{"compound": "orthorhombic KAgO2", "space_group": "#63", "method": "vdW-DF2", "remark": "doubtful: it relaxed to a cell whose proportions differ from the given one's by over 8%", "theoretical band gap [eV]": 0.7}